Calculated properties

When rhombohedral BiMgNi<sub>2</sub>O<sub>6</sub> (space group R3) is calculated with r2SCAN+U, the elastic constant (C11) is 265 GPa, the elastic constant (C12) is 143 GPa, the elastic constant (C13) is 105 GPa, the elastic constant (C33) is 232 GPa, the elastic constant (C44) is 61.8 GPa and the elastic constant (C14) is -1.5 GPa.
When rhombohedral Th<sub>2</sub>OsBr<sub>2</sub> (space group R-3m) is calculated with r2SCAN+rVV10, the nearest neighbours (Th–Os) is 2.83 Å and the nearest neighbours (Th–Br) is 3.15 Å.
When MnInSn2S5 (space group P21) is calculated with r2SCAN+rVV10, the elastic constant (C11) is 74.5 GPa, the elastic constant (C12) is 13.5 GPa, the elastic constant (C13) is 14.8 GPa, the elastic constant (C22) is 32.6 GPa, the elastic constant (C23) is 16.0 GPa and the elastic constant (C33) is 50.4 GPa.
When monoclinic Rb<sub>2</sub>MnSc<sub>2</sub>S<sub>6</sub> (space group C2/m) is calculated with r2SCAN + SOC, the magnetic anisotropy constant is 0.0054 MJ/m³, the magnetic anisotropy energy is 0.0091 meV per magnetic atom and the spin magnetisation is 0.13 T.
When the (11-26) surface plane of rhombohedral Ge<sub>2</sub>Te<sub>3</sub> (space group R-3m) is calculated with PBEsol, the surface energy is 0.34 J/m2.
When AgScTe2 (space group R-3m) is calculated with r2SCAN shifted to the HSE06 gap + SOC, the refractive index at long wavelengths is 3.31, the electronic permittivity is 11.0, the refractive index at 589 nm is 4.20, the birefringence at long wavelengths is 0.196, the birefringence at 589 nm is 0.287 and the onset of direct absorption at 1 per μm is 1.51 eV.
When tetragonal MgCo<sub>2</sub>Ge<sub>2</sub> (space group I4/mmm) is calculated with r²SCAN, the mean Bader charge (Mg) is 1.66 e, the mean Bader charge (Co) is -0.29 e and the mean Bader charge (Ge) is -0.54 e.
We ran r²SCAN on trigonal CsRbAlF<sub>6</sub> (space group P3m1) and found that its net magnetic moment is 0.11 μB/atom.
We ran r2SCAN shifted to the HSE06 gap on rhombohedral Li<sub>8</sub>TaNb<sub>7</sub>O<sub>24</sub> (space group R3) and found that its refractive index at long wavelengths is 2.16, its electronic permittivity is 4.65, its refractive index at 589 nm is 2.22, its birefringence at long wavelengths is 0.086, its birefringence at 589 nm is 0.094 and its Abbe number is 26.
We ran M08-SO on tetragonal NaLiCdTiO<sub>4</sub> (space group I-4) and found that its theoretical band gap is 6.87 eV.
When LaGaN2 (space group P3121) is calculated with r2SCAN with the gap of HSE06, with independent particles, the highest principal refractive index at 532 nm is 2.63.
We ran r2SCAN+rVV10 on hexagonal UHBr<sub>2</sub> (space group P6<sub>3</sub>/mmc) and found that its density is 6.91 g/cm³.
We ran r2SCAN+rVV10 with HSE06 band edges on an In(101) coating on LaScO<sub>3</sub>(100) (orthorhombic perovskite structure) and found that its electron barrier is 2.12 eV.
When triclinic La<sub>4</sub>V<sub>5</sub>Si<sub>4</sub>O<sub>22</sub> (space group P-1) is calculated with r2SCAN+U, the mean electron effective mass is 1.80 m_e.
When amorphous Hf46Si39La15 oxide is calculated with r2SCAN+rVV10 (remark: a learned potential made the glass), the density is 6.02 g/cm³.
We ran HSE06 on monoclinic Cu<sub>2</sub>Ga<sub>2</sub>SeS<sub>3</sub> (space group C2) and found that its theoretical least direct gap is 1.94 eV. Measurements on CuGaS1.5Se0.5 (alloy, I-42d) find an optical gap of 2.14 eV (temperature not clearly stated, probably 77 K, absorption).
We ran r2SCAN+rVV10 on cubic Cs<sub>2</sub>NaYbI<sub>6</sub> (space group Fm-3m) (remark: doubtful) and found that its hole mass (harmonic mean over directions) is 0.943 m_e.
When orthorhombic Ni<sub>2</sub>BiS (space group Pmma) is calculated with r2SCAN+rVV10, the mean interband ε2 from 800 to 2500 nm is 20.
We ran r2SCAN+U+rVV10 on Co2ZrNbF12 (space group R-3) and found that its bulk modulus is 27 GPa.
We ran PBEsol on WNb2Co (space group R-3m) and found that its net magnetic moment is 0.13 μB/atom.
We ran r2SCAN+rVV10 shifted to the HSE06 gap on Sn2GeS4 (space group Cm) and found that its refractive index at 589 nm (at 18° from a) is 2.86, its refractive index at 589 nm (along b) is 3.33 and its refractive index at 589 nm (at 47° from c) is 4.52.
When trigonal PbGe<sub>4</sub>O<sub>9</sub> (space group P321) is calculated with r²SCAN, the theoretical band gap is 4.12 eV.
We ran HSE06 on chlorine incorporated on the selenium sublattice (Cl<sub>Se</sub>) in monoclinic BiSe<sub>2</sub> (space group C2/m) (lattice site 4i, frac. coords [0.35, 0, 0.39]) and found that its transition level above valence band (+1/0) is 1.03 eV and its transition level below conduction band (+1/0) is 0.00 eV.
We ran r2SCAN + SOC on rhombohedral Hf<sub>3</sub>MoFe<sub>8</sub> (space group R3m) and found that its orbital moments (spins along c, Mo) is -0.042 μB and its orbital moments (spins along a, Mo) is -0.041 μB.